Calculated properties

crystal; symmetry; method; hull distance [meV/atom]; cohesive energy per atom [eV atom⁻¹]; volumetric mass density [g/cm^3]
Rb4ClF3; Cmmm; r2SCAN+rVV10; 52; 3.62; 3.60